{"formula": "Ac3Si2S8I", "sg": "C2/c, no. 15", "case": "Si vacancy defect, Δμ at the growth limit of lowest defect ΔHf", "xc": "r2SCAN+rVV10 with HSE06 band edges", "remark": "further charges may be stable", "ΔEf(q = -2) with the Fermi energy at the VBM [eV]": 6.35, "ΔEf(q = -3) with the Fermi energy at the VBM [eV]": 9.26, "ΔEf(q = -4) with the Fermi energy at the VBM [eV]": 11.50}
{"formula": "V2ZrCaO8", "sg": "I-4m2, no. 119", "case": "Ho substitutional on Ca, Δμ at the growth limit of lowest defect ΔHf", "xc": "r2SCAN with HSE06 band edges", "remark": "further charges may be stable", "ΔEf(q = +1) with the Fermi energy at the VBM [eV]": -3.02, "ΔEf(q = 0) with the Fermi energy at the VBM [eV]": 0.49}
{"formula": "Ba7ZrB6O18", "sg": "R-3, no. 148", "case": "O interstitial, Δμ at the growth limit of lowest defect ΔHf", "xc": "r2SCAN with HSE06 band edges", "remark": "further charges may be stable", "ΔEf(q = +1) with the Fermi energy at the VBM [eV]": 1.28, "ΔEf(q = 0) with the Fermi energy at the VBM [eV]": 2.09, "ΔEf(q = -1) with the Fermi energy at the VBM [eV]": 4.73, "ΔEf(q = -2) with the Fermi energy at the VBM [eV]": 7.48}
{"formula": "scheelite-type CaSeO4", "case": "La substitutional on Ca, host decomposition products as atomic reservoirs", "xc": "r2SCAN with HSE06 band edges", "ΔEf(q = +1) with the Fermi energy at the VBM [eV]": -2.60, "ΔEf(q = -1) with the Fermi energy at the VBM [eV]": 5.86}
{"formula": "Ga2CaO4", "sg": "Pna21, no. 33", "case": "O interstitial, Δμ at the growth limit of lowest defect ΔHf", "xc": "r2SCAN with HSE06 band edges", "ΔEf(q = +2) with the Fermi energy at the VBM [eV]": 0.59, "ΔEf(q = +1) with the Fermi energy at the VBM [eV]": 1.03, "ΔEf(q = 0) with the Fermi energy at the VBM [eV]": 2.11, "ΔEf(q = -1) with the Fermi energy at the VBM [eV]": 4.88, "ΔEf(q = -2) with the Fermi energy at the VBM [eV]": 7.71}
{"formula": "InSb2S4Cl", "sg": "C2/m, no. 12", "case": "In vacancy defect, Δμ at the growth limit of lowest defect ΔHf", "xc": "r2SCAN+rVV10 with HSE06 band edges", "remark": "further charges may be stable", "ΔEf(q = +3) with the Fermi energy at the VBM [eV]": -0.29, "ΔEf(q = +2) with the Fermi energy at the VBM [eV]": -0.04, "ΔEf(q = +1) with the Fermi energy at the VBM [eV]": 0.67, "ΔEf(q = 0) with the Fermi energy at the VBM [eV]": 2.26, "ΔEf(q = -1) with the Fermi energy at the VBM [eV]": 2.79, "ΔEf(q = -3) with the Fermi energy at the VBM [eV]": 4.76}
{"formula": "wurtzite AlSb", "sg": "P63mc, no. 186", "case": "Al interstitial, Δμ at the growth limit of lowest defect ΔHf", "xc": "r2SCAN+rVV10 with HSE06 band edges", "ΔEf(q = +3) with the Fermi energy at the VBM [eV]": 2.19, "ΔEf(q = +2) with the Fermi energy at the VBM [eV]": 1.55, "ΔEf(q = +1) with the Fermi energy at the VBM [eV]": 1.31, "ΔEf(q = 0) with the Fermi energy at the VBM [eV]": 2.79}
{"formula": "La2ScAlO6", "sg": "P21/c", "case": "Zr on La's site, in the growth that favours it most", "xc": "r2SCAN with HSE06 band edges", "ΔEf(q = +1) with the Fermi energy at the VBM [eV]": -2.46, "ΔEf(q = 0) with the Fermi energy at the VBM [eV]": 2.51, "ΔEf(q = -1) with the Fermi energy at the VBM [eV]": 7.62, "ΔEf(q = -2) with the Fermi energy at the VBM [eV]": 13.26, "ΔEf(q = -3) with the Fermi energy at the VBM [eV]": 19.05}
{"formula": "GeSb2Te4", "sg": "R3m, no. 160", "case": "Sn substitutional on Sb, 3a site, fractional coordinates 0, 0, 0.48, growth limit where the defect forms most readily", "xc": "r2SCAN+rVV10 with HSE06 band edges", "remark": "Its formation energy is below zero at every Fermi level, so either the crystal takes up this defect in bulk, or a competing phase that would limit it isn't listed", "ΔEf(q = 0) with the Fermi energy at the VBM [eV]": -0.12, "ΔEf(q = -1) with the Fermi energy at the VBM [eV]": -0.12}
{"formula": "YAlTeO6", "sg": "P-31c", "case": "Sb on Te's site, in the growth that favours it most", "xc": "r2SCAN with HSE06 band edges", "remark": "further charges may be stable", "ΔEf(q = +1) with the Fermi energy at the VBM [eV]": 2.63, "ΔEf(q = 0) with the Fermi energy at the VBM [eV]": 1.73, "ΔEf(q = -1) with the Fermi energy at the VBM [eV]": 3.30}
{"formula": "Sr2LaGaO5", "sg": "Fmmm", "case": "F on O's site, site 8e at 0.25 0.25 0, in the growth that favours it most", "xc": "r2SCAN with HSE06 band edges", "remark": "further charges may be stable", "ΔEf(q = +1) with the Fermi energy at the VBM [eV]": -2.61, "ΔEf(q = -1) with the Fermi energy at the VBM [eV]": 5.63}
{"formula": "zincite (ZnO)", "case": "Mg substitutional on Zn, Δμ at the growth limit of lowest defect ΔHf", "xc": "r2SCAN with HSE06 band edges", "ΔEf(q = 0) with the Fermi energy at the VBM [eV]": 0.10}
{"formula": "K2GeF6", "sg": "P-3m1", "case": "Ba on K's site, in the growth that favours it most", "xc": "r2SCAN with HSE06 band edges", "ΔEf(q = +1) with the Fermi energy at the VBM [eV]": -5.29, "ΔEf(q = -1) with the Fermi energy at the VBM [eV]": 8.89}
{"formula": "RuPSe", "sg": "P21/c, no. 14", "case": "P vacancy defect, Δμ at the growth limit of lowest defect ΔHf", "xc": "r2SCAN with HSE06 band edges", "remark": "further charges may be stable", "ΔEf(q = 0) with the Fermi energy at the VBM [eV]": 2.53, "ΔEf(q = -1) with the Fermi energy at the VBM [eV]": 2.59, "ΔEf(q = -2) with the Fermi energy at the VBM [eV]": 3.54, "ΔEf(q = -3) with the Fermi energy at the VBM [eV]": 4.73}
{"formula": "AuAg3Se2", "sg": "I4132, no. 214", "case": "Ag on the Au site, Δμ at the growth limit of lowest defect ΔHf", "xc": "r2SCAN with HSE06 band edges", "ΔEf(q = 0) with the Fermi energy at the VBM [eV]": 0.00}
{"formula": "olivine-type Ca2SiSe4", "case": "P substitutional on Si, Δμ at the growth limit of lowest defect ΔHf", "xc": "r2SCAN+rVV10 with HSE06 band edges", "ΔEf(q = +1) with the Fermi energy at the VBM [eV]": -0.45, "ΔEf(q = 0) with the Fermi energy at the VBM [eV]": 1.51, "ΔEf(q = -1) with the Fermi energy at the VBM [eV]": 3.77}
{"formula": "SrZnAsF", "sg": "P4/nmm", "case": "Zn vacancy, in the growth that favours it most", "xc": "r2SCAN with HSE06 band edges", "ΔEf(q = 0) with the Fermi energy at the VBM [eV]": 1.58, "ΔEf(q = -1) with the Fermi energy at the VBM [eV]": 1.62, "ΔEf(q = -2) with the Fermi energy at the VBM [eV]": 1.78}
{"formula": "RhSF", "sg": "P3m1, no. 156", "case": "Rh vacancy defect, Δμ at the growth limit of lowest defect ΔHf", "xc": "r2SCAN+rVV10 with HSE06 band edges", "ΔEf(q = -1) with the Fermi energy at the VBM [eV]": 3.04, "ΔEf(q = -2) with the Fermi energy at the VBM [eV]": 4.99, "ΔEf(q = -3) with the Fermi energy at the VBM [eV]": 7.17}
{"formula": "Ca4CN4", "sg": "Pnma, no. 62", "case": "Ca vacancy defect, 4c site at fractional coordinates (0.38, 0.25, 0.88), growth optimized for forming this defect", "xc": "r2SCAN with HSE06 band edges", "ΔEf(q = +1) with the Fermi energy at the VBM [eV]": 2.31, "ΔEf(q = -1) with the Fermi energy at the VBM [eV]": 4.32, "ΔEf(q = -2) with the Fermi energy at the VBM [eV]": 5.63}
{"formula": "Hg2P3Cl", "sg": "C2/c", "case": "Se on Cl's site, in the growth that favours it most", "xc": "r2SCAN with HSE06 band edges", "ΔEf(q = +2) with the Fermi energy at the VBM [eV]": 1.38, "ΔEf(q = +1) with the Fermi energy at the VBM [eV]": 1.15, "ΔEf(q = 0) with the Fermi energy at the VBM [eV]": 1.17, "ΔEf(q = -1) with the Fermi energy at the VBM [eV]": 1.48}
{"formula": "SnSrTeO6", "sg": "P312, no. 149", "case": "Sr vacancy defect, Δμ at the growth limit of lowest defect ΔHf", "xc": "r2SCAN with HSE06 band edges", "ΔEf(q = +1) with the Fermi energy at the VBM [eV]": 4.70, "ΔEf(q = -1) with the Fermi energy at the VBM [eV]": 7.14, "ΔEf(q = -2) with the Fermi energy at the VBM [eV]": 8.86}
{"formula": "hexagonal La2O3", "sg": "P-3m1", "case": "Pt on La's site, in the growth that favours it most", "xc": "r2SCAN with HSE06 band edges", "remark": "further charges may be stable", "ΔEf(q = -3) with the Fermi energy at the VBM [eV]": 10.39}
{"formula": "Si5O(PO4)6", "sg": "R-3", "case": "C on O's site, site 18f at 0.08 0.87 0.14, in the growth that favours it most", "xc": "r2SCAN with HSE06 band edges", "ΔEf(q = +2) with the Fermi energy at the VBM [eV]": -0.56, "ΔEf(q = +1) with the Fermi energy at the VBM [eV]": 2.36, "ΔEf(q = 0) with the Fermi energy at the VBM [eV]": 4.66, "ΔEf(q = -1) with the Fermi energy at the VBM [eV]": 9.28, "ΔEf(q = -2) with the Fermi energy at the VBM [eV]": 13.91}
{"formula": "Ca3SbBO3", "sg": "P63/mmc", "case": "interstitial H, in the growth that favours it most", "xc": "r2SCAN with HSE06 band edges", "ΔEf(q = +1) with the Fermi energy at the VBM [eV]": 0.60, "ΔEf(q = 0) with the Fermi energy at the VBM [eV]": 1.68, "ΔEf(q = -1) with the Fermi energy at the VBM [eV]": 2.91}
{"formula": "GaPt2Zr2Sb", "sg": "I-42d, no. 122", "case": "Te substitutional on Sb, Δμ at the growth limit of lowest defect ΔHf", "xc": "r2SCAN with HSE06 band edges", "ΔEf(q = +1) with the Fermi energy at the VBM [eV]": -0.37, "ΔEf(q = 0) with the Fermi energy at the VBM [eV]": 1.00}
{"formula": "Al2GeSe", "sg": "I-42d, no. 122", "case": "Al vacancy defect, Δμ at the growth limit of lowest defect ΔHf", "xc": "r2SCAN with HSE06 band edges", "ΔEf(q = +1) with the Fermi energy at the VBM [eV]": 1.58, "ΔEf(q = 0) with the Fermi energy at the VBM [eV]": 2.23, "ΔEf(q = -1) with the Fermi energy at the VBM [eV]": 2.97, "ΔEf(q = -2) with the Fermi energy at the VBM [eV]": 4.46, "ΔEf(q = -3) with the Fermi energy at the VBM [eV]": 6.34}
{"formula": "Ge2SeS", "sg": "P21/m, no. 11", "case": "Se on the S site, Δμ at the growth limit of lowest defect ΔHf", "xc": "r2SCAN+rVV10 with HSE06 band edges", "ΔEf(q = 0) with the Fermi energy at the VBM [eV]": 0.08}
{"formula": "In3AgP2Te2", "sg": "P-4m2, no. 115", "case": "O substitutional on P, Δμ at the growth limit of lowest defect ΔHf", "xc": "r2SCAN+rVV10 with HSE06 band edges", "remark": "further charges may be stable", "ΔEf(q = 0) with the Fermi energy at the VBM [eV]": 2.56, "ΔEf(q = -1) with the Fermi energy at the VBM [eV]": 2.90}
{"formula": "Ba2AsSe3Br", "sg": "Pnma, no. 62", "case": "K substitutional on Ba, 4c site at fractional coordinates (0.13, 0.25, 0.14), growth optimized for forming this defect", "xc": "r2SCAN+rVV10 with HSE06 band edges", "remark": "further charges may be stable", "ΔEf(q = 0) with the Fermi energy at the VBM [eV]": 0.59, "ΔEf(q = -1) with the Fermi energy at the VBM [eV]": 1.06}
{"formula": "delta-WO3", "case": "H interstitial, Δμ at the growth limit of lowest defect ΔHf", "xc": "r2SCAN with HSE06 band edges", "ΔEf(q = +1) with the Fermi energy at the VBM [eV]": -2.46, "ΔEf(q = 0) with the Fermi energy at the VBM [eV]": 0.50}
{"formula": "Li2MgBr4", "sg": "Cmmm", "case": "interstitial Li, in the growth that favours it most", "xc": "r2SCAN with HSE06 band edges", "remark": "further charges may be stable", "ΔEf(q = +1) with the Fermi energy at the VBM [eV]": -3.56}
{"formula": "La2BaO4", "sg": "Pnma, no. 62", "case": "F substitutional on O, 4c site at fractional coordinates (0.07, 0.25, 0.58), growth optimized for forming this defect", "xc": "r2SCAN with HSE06 band edges", "remark": "further charges may be stable", "ΔEf(q = +1) with the Fermi energy at the VBM [eV]": -3.46}